Simulation summary

## RbAc2CoO5 [P4/mbm]
r²SCAN+U results
total magnetic moment per formula unit: 2.00 μB

## rhombohedral Rb₂BiCu₃F₁₂ [R3̄m, #166]
r2SCAN results
total magnetic moment per formula unit: 4.00 μB

## monoclinic MnCoPt [Cm, #8]
r2SCAN results
remark: the magnetic order is undecided
total magnetic moment per formula unit: 0.00 μB

## triclinic Ni₂Pd₁₃ [P1̄, #2]
r2SCAN results
total magnetic moment per formula unit: 6.70 μB

## BiFeO3 [P4mm]
LDA results
remark: not the ground state
total magnetic moment per formula unit: 4.99 μB

## delafossite CuFeO₂
PBEsol results
remark: doubtful: it relaxed to a cell whose proportions differ from the given one's by over 8%; other calculations of this phase find no net moment
total magnetic moment per formula unit: 1.00 μB

## hexagonal CaPt₂Al₃ [P6/mmm, #191]
PBE results
total magnetic moment per formula unit: 0.00 μB

## tetragonal YRh₄B₄ [P4₂/nmc, #137]
PBE results
total magnetic moment per formula unit: 0.00 μB

## rhombohedral La₂TeI₂ [R3̄m, #166]
rev-vdW-DF2 results
total magnetic moment per formula unit: 0.00 μB

## tetragonal MoRh₂Pt₆ [P4₂/mnm, #136]
r2SCAN results
total magnetic moment per formula unit: 0.00 μB

## hexagonal ThPt₃Al₂ [P6/mmm, #191]
r²SCAN+rVV10 results
total magnetic moment per formula unit: 0.00 μB

## tetragonal CoRh₂Ni [I4̄m2, #119]
r2SCAN results
total magnetic moment per formula unit: 4.90 μB

## orthorhombic MoO₃ [Pmc2₁, #26]
r²SCAN+U results
total magnetic moment per formula unit: 0.00 μB

## monoclinic NiCu [C2/m, #12]
PBE results
total magnetic moment per formula unit: 0.19 μB

## HfZr2N4 [Cmcm]
HSE06 results
total magnetic moment per formula unit: 0.00 μB

## Sc2AuGa [Fm-3m]
r2SCAN results
total magnetic moment per formula unit: 0.00 μB